With r2SCAN+U, we obtain for Na2Mn(CO3)(SO4) (P21/m) an energy of formation of -1.91 eV/atom. With r2SCAN+U shifted to the HSE06 gap, we obtain for TlU2O6 (Imma) a refractive index at 589 nm (along a) of 2.08, a refractive index at 589 nm (along b) of 2.10 and a refractive index at 589 nm (along c) of 2.11.